| crystal | space group | system | theory | calculated band gap [eV] |
|---|---|---|---|---|
| SrBaBr2 | R-3m | on the lattice of SrCaBr2 | HSE | 0.00 |
| Ce2AlTaN5 | Cmc21 | - | HSE | 0.00 |
| ZnBr2 | #122 | - | HSE | 4.63 |
| CaSbO2Cl | #63 | - | HSE | 4.38 |
| PdNaF3 | #11 | - | HSE | 2.83 |
| MoKCl5 | #15 | - | HSE | 1.72 |
| (001) AuZr8 surface | #139 | 8.4 Å thick | HSE | 0.00 |
| CoNi3Cu | R3m | - | HSE | 0.00 |
| Al2Cu9La | #141 | - | r²SCAN | 0.00 |
| MAX-phase GaV2C | - | - | v2-sregTM | 0.00 |
| PbGe4O9 | C2 | - | HSE | 5.30 |
| Nb3Ta3HfC7 | #160 | under 2.5 GPa | GGA-PBEsol | 0.00 |
| V3SeF7 | #15 | - | r2SCAN+U | 1.13 |
| Zn4Fe3 | #139 | - | r²SCAN | 0.00 |
| CdLaNaCl6 | #163 | - | HSE | 5.72 |
| β-Na2PO3F | - | - | HSE | 6.56 |
| ordered Hf0.5Zr0.5Si2C3 | #8 | - | HSE | 1.17 |
| In3AuAs2Te2 | #111 | - | G0W0 with spin-orbit coupling | 1.15 |
| ordered Si0.5Ge2.5N4 | #9 | - | HSE12 | 4.90 |
| Cr2NiAg2S6 | #12 | - | HSE | 1.13 |
| TcNbLiN3 | #62 | spin polarisation off | r²SCAN | 0.00 |
| MnFeCl6 | C2/m | - | HSE | 1.45 |
| V2Se3 | #167 | - | HSE | 0.00 |
| Cs3Ag3As2 | R-3m | - | r2SCAN+rVV10 | 1.63 |